[r²SCAN] Y₂CoNiGa₄ (Amm2, No. 38): mean atoms-in-molecules (AIM) basin volume for Y = 15.5 Å3, mean atoms-in-molecules (AIM) basin volume for Co = 16.1 Å3, mean atoms-in-molecules (AIM) basin volume for Ni = 16.1 Å3, mean atoms-in-molecules (AIM) basin volume for Ga = 18.5 Å3